Simulation summary

When V5Ba5O14 in P1 is calculated with r2SCAN+U, the formation energy is -2.9 eV atom⁻¹.